Q: What does r²SCAN+rVV10 give for orthorhombic Tl<sub>2</sub>AcSbS<sub>4</sub> in No. 74?
A: The ⟨q<sub>Bader</sub>⟩(Tl) is 0.57 e, the ⟨q<sub>Bader</sub>⟩(Ac) is 2.05 e, the ⟨q<sub>Bader</sub>⟩(Sb) is 1.27 e and the ⟨q<sub>Bader</sub>⟩(S) is -1.11 e.

Task: estimate the r²SCAN+rVV10 result for triclinic C<sub>2</sub>H<sub>3</sub>N<sub>3</sub>O<sub>4</sub>SZn in No. 2.
Answer: ⟨q<sub>Bader</sub>⟩(Zn) 1.40 e, ⟨q<sub>Bader</sub>⟩(C) 1.12 e, ⟨q<sub>Bader</sub>⟩(O) -1.41 e, ⟨q<sub>Bader</sub>⟩(N) -1.01 e, ⟨q<sub>Bader</sub>⟩(H) 0.32 e and ⟨q<sub>Bader</sub>⟩(S) 4.07 e

Task: estimate the r2SCAN meta-GGA result for orthorhombic YSc<sub>3</sub>Se<sub>4</sub> in No. 65.
Answer: ⟨q<sub>Bader</sub>⟩(Y) 1.70 e, ⟨q<sub>Bader</sub>⟩(Sc) 1.57 e and ⟨q<sub>Bader</sub>⟩(Se) -1.60 e

Task: estimate the r²SCAN+rVV10 result for orthorhombic Sr<sub>3</sub>YTe<sub>4</sub> in No. 65.
Answer: ⟨q<sub>Bader</sub>⟩(Sr) 1.43 e, ⟨q<sub>Bader</sub>⟩(Y) 1.77 e and ⟨q<sub>Bader</sub>⟩(Te) -1.52 e

Task: estimate the r2SCAN meta-GGA result for monoclinic Ca<sub>3</sub>Pt<sub>3</sub>Al<sub>8</sub> in No. 12.
Answer: ⟨q<sub>Bader</sub>⟩(Ca) 1.33 e, ⟨q<sub>Bader</sub>⟩(Pt) -3.53 e and ⟨q<sub>Bader</sub>⟩(Al) 0.83 e

Task: estimate the r2SCAN meta-GGA result for rhombohedral Sc<sub>4</sub>Co<sub>2</sub>Au in No. 166.
Answer: ⟨q<sub>Bader</sub>⟩(Sc) 1.41 e, ⟨q<sub>Bader</sub>⟩(Co) -1.85 e and ⟨q<sub>Bader</sub>⟩(Au) -1.94 e

Q: What does r2SCAN meta-GGA give for tetragonal BaSr<sub>12</sub>Ca<sub>3</sub> in No. 123?
A: The ⟨q<sub>Bader</sub>⟩(Ba) is 0.43 e, the ⟨q<sub>Bader</sub>⟩(Sr) is 0.29 e and the ⟨q<sub>Bader</sub>⟩(Ca) is -1.31 e.

Task: estimate the r²SCAN+rVV10 result for monoclinic Ba<sub>3</sub>Th<sub>2</sub>HfAs<sub>6</sub> in No. 12.
Answer: ⟨q<sub>Bader</sub>⟩(Ba) 1.30 e, ⟨q<sub>Bader</sub>⟩(Th) 2.01 e, ⟨q<sub>Bader</sub>⟩(Hf) 1.90 e and ⟨q<sub>Bader</sub>⟩(As) -1.64 e

Task: estimate the r2SCAN meta-GGA result for ScTc2Be9 in P63/mmc.
Answer: ⟨q<sub>Bader</sub>⟩(Sc) 1.48 e and ⟨q<sub>Bader</sub>⟩(Tc) -1.88 e

Q: What does r2SCAN meta-GGA give for orthorhombic Sr<sub>2</sub>Ag<sub>3</sub>Ga in No. 69?
A: The ⟨q<sub>Bader</sub>⟩(Sr) is 1.39 e, the ⟨q<sub>Bader</sub>⟩(Ag) is -0.77 e and the ⟨q<sub>Bader</sub>⟩(Ga) is -0.48 e.

Task: estimate the r²SCAN+rVV10 result for orthorhombic CaBi<sub>2</sub>O(BO<sub>3</sub>)<sub>2</sub> in No. 62.
Answer: ⟨q<sub>Bader</sub>⟩(Ca) 1.65 e, ⟨q<sub>Bader</sub>⟩(Bi) 1.96 e, ⟨q<sub>Bader</sub>⟩(B) 2.40 e and ⟨q<sub>Bader</sub>⟩(O) -1.48 e

Q: What does r2SCAN meta-GGA give for monoclinic KLa<sub>2</sub>TaO<sub>6</sub> in No. 12?
A: The ⟨q<sub>Bader</sub>⟩(K) is 0.84 e, the ⟨q<sub>Bader</sub>⟩(La) is 2.16 e, the ⟨q<sub>Bader</sub>⟩(Ta) is 2.84 e and the ⟨q<sub>Bader</sub>⟩(O) is -1.34 e.

Task: estimate the r2SCAN meta-GGA result for monoclinic Mg<sub>2</sub>HfTaN<sub>4</sub> in No. 10.
Answer: ⟨q<sub>Bader</sub>⟩(Mg) 1.73 e, ⟨q<sub>Bader</sub>⟩(Hf) 2.28 e, ⟨q<sub>Bader</sub>⟩(Ta) 2.33 e and ⟨q<sub>Bader</sub>⟩(N) -2.02 e

Task: estimate the r2SCAN meta-GGA result for hexagonal Zr<sub>4</sub>InC<sub>2</sub>P in No. 187.
Answer: ⟨q<sub>Bader</sub>⟩(Zr) 1.73 e, ⟨q<sub>Bader</sub>⟩(In) -0.98 e, ⟨q<sub>Bader</sub>⟩(C) -2.19 e and ⟨q<sub>Bader</sub>⟩(P) -1.58 e

Q: What does r2SCAN meta-GGA give for RbCaFe4As4 in P4/mmm?
A: The ⟨q<sub>Bader</sub>⟩(Rb) is 0.78 e, the ⟨q<sub>Bader</sub>⟩(Ca) is 1.47 e, the ⟨q<sub>Bader</sub>⟩(Fe) is 0.52 e and the ⟨q<sub>Bader</sub>⟩(As) is -1.08 e.

Task: estimate the r2SCAN meta-GGA result for monoclinic Y<sub>2</sub>Ru<sub>2</sub>Ge in No. 15.
Answer: ⟨q<sub>Bader</sub>⟩(Y) 1.60 e, ⟨q<sub>Bader</sub>⟩(Ru) -1.32 e and ⟨q<sub>Bader</sub>⟩(Ge) -0.57 e

Task: estimate the r²SCAN+rVV10 result for orthorhombic Sr<sub>5</sub>Si<sub>2</sub>As<sub>6</sub> in No. 55.
Answer: ⟨q<sub>Bader</sub>⟩(Sr) 1.41 e, ⟨q<sub>Bader</sub>⟩(Si) 0.74 e and ⟨q<sub>Bader</sub>⟩(As) -1.42 e

Q: What does r²SCAN+rVV10 give for OsO2F3 in P21/c?
A: The ⟨q<sub>Bader</sub>⟩(Os) is 2.90 e, the ⟨q<sub>Bader</sub>⟩(O) is -0.57 e and the ⟨q<sub>Bader</sub>⟩(F) is -0.59 e.

Task: estimate the r2SCAN meta-GGA result for La2Pt3CuSn4 in P-4m2.
Answer: ⟨q<sub>Bader</sub>⟩(La) 1.63 e, ⟨q<sub>Bader</sub>⟩(Pt) -1.45 e, ⟨q<sub>Bader</sub>⟩(Cu) -0.27 e and ⟨q<sub>Bader</sub>⟩(Sn) 0.34 e

Task: estimate the r2SCAN meta-GGA result for K2MgHgF6 in Fm-3m.
Answer: ⟨q<sub>Bader</sub>⟩(K) 0.91 e, ⟨q<sub>Bader</sub>⟩(Mg) 1.79 e, ⟨q<sub>Bader</sub>⟩(Hg) 1.33 e and ⟨q<sub>Bader</sub>⟩(F) -0.82 e

Q: What does r²SCAN+rVV10 give for monoclinic AuGaSe<sub>2</sub> in No. 9?
A: The ⟨q<sub>Bader</sub>⟩(Au) is 0.01 e, the ⟨q<sub>Bader</sub>⟩(Ga) is 1.06 e and the ⟨q<sub>Bader</sub>⟩(Se) is -0.53 e.

Task: estimate the r2SCAN meta-GGA result for Ti2Rh5Ir in Amm2.
Answer: ⟨q<sub>Bader</sub>⟩(Ti) 1.57 e, ⟨q<sub>Bader</sub>⟩(Rh) -0.47 e and ⟨q<sub>Bader</sub>⟩(Ir) -0.77 e

Task: estimate the r²SCAN+U result for orthorhombic Sr<sub>2</sub>Pb<sub>2</sub>YCu<sub>3</sub>O<sub>8</sub> in No. 53.
Answer: ⟨q<sub>Bader</sub>⟩(Sr) 1.62 e, ⟨q<sub>Bader</sub>⟩(Pb) 1.17 e, ⟨q<sub>Bader</sub>⟩(Y) 2.23 e, ⟨q<sub>Bader</sub>⟩(Cu) 0.91 e and ⟨q<sub>Bader</sub>⟩(O) -1.32 e

Q: What does r2SCAN meta-GGA give for Mg2TiRh4Ge in P4/mmm?
A: The ⟨q<sub>Bader</sub>⟩(Mg) is 1.60 e, the ⟨q<sub>Bader</sub>⟩(Ti) is 1.52 e, the ⟨q<sub>Bader</sub>⟩(Rh) is -1.22 e and the ⟨q<sub>Bader</sub>⟩(Ge) is 0.18 e.